Calculated properties

Within r2SCAN+U, SrMnO3 (C2221) is found to have an electron density of states mass of 5.2 m_e, an effective density of conduction states at 300 K of 3e+20 per cm³, a distance to the next conduction band of its spin of 0.00 eV, a hole mass of 2.1 m_e, a hole density of states mass of 2.0 m_e and an effective density of valence states at 300 K of 6.8e+19 per cm³.

Within r2SCAN meta-GGA, Ti₃Pd₂Cu₂As₄ (No. 6) is found to have a states at the Fermi level of 0.47 per eV per atom.

Within r2SCAN meta-GGA, Hf₃Ti₂In₄ (No. 12) is found to have a largest spin moment within a sphere of 0.96 μB.

La₂Pd₄Al₃Si (No. 115) was studied in HISS, where its volume equals 19 Å³ per atom.

Be/α-Ga₂O₃(0001) was studied in r2SCAN meta-GGA, where its interface energy equals -4.23 J/m².

TiIrZnAl (No. 216) was studied in r2SCAN meta-GGA (remark: signs depend on the cell's orientation), where its Pockels coefficient (r41) equals 0.63 pm/V.

P on O's site in α-Al2O3 (R-3c) was studied in r2SCAN with HSE06 band edges (remark: further charges may be stable), where its transition level above valence band (+1/0) equals 3.56 eV, its transition level below conduction band (+1/0) equals 4.53 eV, its transition level above valence band (0/-1) equals 4.61 eV and its transition level below conduction band (0/-1) equals 3.49 eV.

Within r2SCAN+rVV10 with HSE06 band edges, oxygen on the sulfur site in α-germanium monosulfide is found to have an emission width at 300 K (hole capture at charge -2) of 0.41 eV.

Within r2SCAN+rVV10, AuTeCl7 (P-1) is found to have a bulk over shear modulus of 2.46, a longitudinal sound speed of 2.09 km/s, a transverse sound speed of 1.07 km/s, a mean sound speed of 1.20 km/s, a Debye temperature of 118 K and a minimum lattice thermal conductivity of 0.26 W/(m K).

Within r2SCAN meta-GGA, ScNi4B (P6/mmm) is found to have an elastic constant (C11) of 294 GPa, an elastic constant (C12) of 117 GPa, an elastic constant (C13) of 134 GPa, an elastic constant (C33) of 347 GPa and an elastic constant (C44) of 77.9 GPa.

Pb₂₇Ti₂RuO₃₃ (No. 1) was studied in r2SCAN+rVV10, where its formation energy equals -1.4 eV per atom.

Ca2TiWO6 (P-1) was studied in r2SCAN+U shifted to the HSE06 gap, where its refractive index at long wavelengths equals 2.62, its electronic permittivity equals 6.85, its birefringence at long wavelengths equals 0.148, its birefringence at 589 nm equals 0.445 and its onset of direct absorption at 1 per μm equals 1.36 eV.